Calculated properties

r2SCANh predicts that Mg₃Sn₂P₄Po (space group P1) has a unit cell volume (Z = 1) of 267.8 Å³ and a volume per atom of 26.78 Å³.
GFN1-xTB (tight binding) gives ordered Sn₀.₇₅Si₀.₂₅ (space group P-4m2) a volume of the unit cell (4 atoms) of 122.6 Å³.
r²SCAN predicts that ordered Ta₀.₂₅Nb₀.₇₅C (space group I4/mmm) has a conventional cell volume (16 atoms) of 179.4 Å³.
rigid-ion Morse (force field) gives Sr₂SnZrO₆ (space group I4/m) a unit cell volume (Z = 2) of 275.0 Å³.
MACE-MPA-0 (machine-learned potential) predicts that wurtzite zinc telluride has a cell volume of 119.7 Å³ and a number of atoms in the cell of 4.
GGA-PBEsol gives Cd₃Be₂Se₅ (space group Imm2) a conventional cell volume (Z = 2) of 461.5 Å³ and a volume per atom of 23.08 Å³.
r²SCAN predicts that NbNi₂Al₃ (space group P4/mmm) has a unit cell volume of 79.83 Å³ and a number of atoms in the cell of 6.
r²SCAN predicts that Ir₃Si (space group I4/mcm) has a unit cell volume of 219.4 Å³ and a number of formula units Z of 4.
PET-OMAD-S (machine-learned potential) gives iron pyrite (ferrous disulfide) a unit cell volume of 151.1 Å³ and a number of formula units Z of 4.
optB86b-vdW predicts that SmSI (space group R-3m) has a unit-cell volume (hexagonal axes, 18 atoms) of 584.3 Å³.
optPBE-vdW predicts that CoNi₃B₄ (space group Cm) has a volume of the conventional unit cell (16 atoms) of 129.9 Å³.
r2SCAN+rVV10 gives Pb₂TeSe (space group P4/mmm) a unit-cell volume of 114.4 Å³, a number of formula units Z of 1 and a volume per atom of 28.59 Å³.
GGA-PBEsol gives CaZrH₆ (space group Fm-3m) a cell volume of 565.0 Å³ and a number of formula units Z of 4.
HSE gives Pb3S2BrCl (space group Cm) a unit cell volume (Z = 2) of 466.9 Å³.
r²SCAN gives Pt2Zn (space group P2/m) a conventional cell volume of 262.8 Å³ and a number of formula units Z of 6.
GGA-PBEsol predicts that Fe₃Co₃Pb₂C₂ (space group Pmmm) has a cell volume V of 114.9 Å³ and a number of formula units Z of 1.
HSE predicts that Au₂InSi₃ (space group P-4m2) has a unit cell volume of 116.9 Å³, a number of atoms in the cell of 6 and a volume per atom of 19.48 Å³.
PET-OMAD-S (machine-learned potential) gives ordered SrTi₀.₅Zr₀.₅O₃ (space group P4/mmm) a volume of the unit cell of 129.7 Å³ and a number of atoms in the cell of 10.
r²SCAN gives TaWV2C4 (space group C2/m) a unit cell volume (16 atoms) of 158.2 Å³.
PET-OMat-S (machine-learned potential) predicts that MgPtIn (space group F-43m) has a cell volume V of 260.1 Å³, a number of formula units Z of 4 and a volume per atom of 21.67 Å³.
DFT-LDA predicts that BaBe₂N₂ (space group I4/mcm) has a unit cell volume (20 atoms) of 258.9 Å³.
DFT-LDA gives MgZn5Te2Se4 (space group Cm) a volume of the conventional unit cell of 582.7 Å³, a number of atoms in the cell of 24 and a volume per atom of 24.28 Å³.
r2SCAN+D4 predicts that Ga₄P₃HS (space group Pmn2₁) has a volume of the unit cell of 365.6 Å³, a number of atoms in the cell of 18 and a volume per atom of 20.31 Å³.
rev-vdW-DF2 predicts that TiSe₂ (titanium(IV) selenide) (space group Pa-3) has a unit cell volume (Z = 4) of 249.7 Å³.
r²SCAN predicts that Hg2SnGeSb3P (space group P1) has a unit-cell volume of 245.1 Å³ and a number of formula units Z of 1.
MACE-MPA-0 (machine-learned potential) gives Co5Cu (space group P-6m2) a conventional cell volume (6 atoms) of 66.43 Å³.
MS2 gives BaPd(IO₃)₄ (space group P1) a unit cell volume of 301.1 Å³ and a number of atoms in the cell of 18.
r²SCAN predicts that LaLi4Ag2 (space group I4/mmm) has a conventional cell volume of 270.9 Å³, a number of atoms in the cell of 14 and a volume per atom of 19.35 Å³.
r²SCAN gives MgYPt2 (space group Fm-3m) a unit cell volume (16 atoms) of 299.2 Å³.
r²SCAN predicts that Rb₂TbYO₄ (space group P-3m1) has a unit cell volume of 137.3 Å³ and a number of formula units Z of 1.
MACE-MPA-0 (machine-learned potential) predicts that HfZrSe4 (space group I-4m2) has a cell volume of 329.8 Å³ and a number of atoms in the cell of 12.
HSE predicts that ilmenite (iron titanium trioxide) has a unit-cell volume (hexagonal axes) of 315.0 Å³ and a number of atoms in the cell of 30.